Simulation summary

| compound | space group | theory | ħω_p (r2SCAN, incl. any SOC correction) [eV] |
|---|---|---|---|
| Hf3ZrBN3 | Pm-3m | the bands' velocities (r²SCAN, with PBEsol's spin-orbit correction) | 5.59 |